Calculated properties

Formula; Space group; Case; Functional; Remark; Result
rhombohedral InScO3; R-3, No. 148; neutral Sc monovacancy, Sc-rich; DFT-r2SCAN; -; "formation energy before geometry optimization 15.55 eV; ΔM_net 1 Bohr magnetons"
cubic Rh2As; Fm-3m, No. 225; neutral As monovacancy, As-rich; DFT-r2SCAN; -; "formation energy before geometry optimization 5.33 eV; ΔM_net 0.0 Bohr magnetons"
monoclinic Cu5SnO10B2; P21/c, No. 14; neutral O monovacancy, in the oxygen-rich limit, 4e position at fractional coordinates 0.09, 0.11, 0.41; DFT-r2SCAN; -; "formation energy before geometry optimization 3.54 eV; ΔM_net 0.0 Bohr magnetons"
CrB-type AlHf; -; neutral Al monovacancy, Al-rich; DFT-r2SCAN; -; formation energy before geometry optimization 3.01 eV
Tm3PbC; Pm-3m; neutral Pb vacancy, Pb-rich; DFT-r2SCAN; -; formation energy before geometry optimization 4.43 eV
hexagonal ZnYGe; P63/mmc, No. 194; neutral Ge monovacancy, Ge-rich; DFT-r2SCAN; -; formation energy before geometry optimization 3.16 eV
ZnO; F-43m; neutral Zn vacancy, Zn-rich; DFT-r2SCAN; -; "formation energy before geometry optimization 6.65 eV; ΔM_net 1.8 Bohr magnetons"
tetragonal PdLaSb2; P4/nmm, No. 129; neutral La monovacancy, La-rich; r2SCAN+rVV10; -; "formation energy before geometry optimization 4.84 eV; ΔM_net 0.0 Bohr magnetons"
orthorhombic lanthanum yttrium oxide (LaYO3); Imma, No. 74; neutral La monovacancy, La-rich; DFT-r2SCAN; Another defect let the crystal relax to a form that is 18 meV per atom lower, so the crystal is unstable at 0 K; "formation energy before geometry optimization 14.44 eV; ΔM_net 1 Bohr magnetons"
cubic Pd13Te3; Fd-3m, No. 227; neutral Te monovacancy, 16c site (0, 0, 0), under Te-rich conditions; DFT-r2SCAN; ends as Pd on Te's site beside a vacancy of Pd; "formation energy before geometry optimization 2.52 eV; ΔM_net 0.0 Bohr magnetons"
cubic Ti7HfN8; Fm-3m, No. 225; neutral Hf monovacancy, Hf-rich; DFT-r2SCAN; -; "formation energy before geometry optimization 3.77 eV; ΔM_net 0.0 Bohr magnetons"
cubic InHfCu2; Fm-3m, No. 225; neutral Cu monovacancy, Cu-rich; DFT-r2SCAN; -; "formation energy before geometry optimization 0.52 eV; ΔM_net 0.0 Bohr magnetons"
tetragonal bismuth copper oxyselenide (BiCuOSe); P4/nmm, No. 129; neutral Bi monovacancy, Bi-rich; DFT-r2SCAN; -; formation energy before geometry optimization 2.76 eV
tetragonal Sn6Ru4Y; I-42m, No. 121; neutral Sn monovacancy, Wyckoff position 8i (0.17, 0.17, 0.71), Sn-rich limit; DFT-r2SCAN; -; "formation energy before geometry optimization 3.80 eV; ΔM_net 0.0 Bohr magnetons"
orthorhombic iron monoboride (FeB); Cmcm, No. 63; neutral B monovacancy, B-rich; DFT-r2SCAN; -; "formation energy before geometry optimization 0.83 eV; ΔM_net 1.4 Bohr magnetons"
SrSi6N8; Imm2; neutral Sr vacancy, Sr-rich; DFT-r2SCAN; -; "formation energy before geometry optimization 8.85 eV; ΔM_net 2 Bohr magnetons"
LaCuO3; Pm-3m; neutral Cu vacancy, Cu-rich; DFT-r2SCAN; Another defect let the crystal relax to a form that is 16 meV per atom lower, so the crystal is unstable at 0 K, and these numbers are for the undistorted form; formation energy before geometry optimization 4.67 eV
orthorhombic C3H9F6N3O2V2; P2221, No. 17; neutral C monovacancy, 2c site (0, 0.2, 0.25), under C-rich conditions; r2SCAN+U+rVV10; -; "formation energy before geometry optimization 7.94 eV; ΔM_net 0.0 Bohr magnetons"
rhombohedral WBiO2; R-3m, No. 166; neutral Bi monovacancy, Bi-rich; r2SCAN+U; -; "formation energy before geometry optimization 0.32 eV; ΔM_net 0.1 Bohr magnetons"
cubic MgSc3O; Pm-3m, No. 221; neutral Sc monovacancy, Sc-rich; DFT-r2SCAN; -; "formation energy before geometry optimization 1.86 eV; ΔM_net 0.0 Bohr magnetons"
orthorhombic InAgTeSe; I212121, No. 24; neutral Te monovacancy, Te-rich; r2SCAN+rVV10; -; "formation energy before geometry optimization 3.10 eV; ΔM_net 0.0 Bohr magnetons"
rhombohedral Gd4Ca3O9; R3, No. 146; neutral O monovacancy, Wyckoff position 9b (0.04, 0.71, 0.48), in the O-rich limit; DFT-r2SCAN; Another defect let the crystal relax to a form that is 2 meV per atom lower, so the crystal is unstable at 0 K, and these numbers are for the undistorted form; "formation energy before geometry optimization 6.74 eV; ΔM_net 0.0 Bohr magnetons"
monoclinic iridium ditelluride (IrTe2); C2/m, No. 12; neutral Te monovacancy, Wyckoff position 4i (0.22, 0, 0.74), Te-rich limit; DFT-r2SCAN; -; "formation energy before geometry optimization 2.93 eV; ΔM_net 0.0 Bohr magnetons"
tetragonal Ga3ZnLa4; I4/mmm, No. 139; neutral Zn monovacancy, Zn-rich; DFT-r2SCAN; -; formation energy before geometry optimization 0.80 eV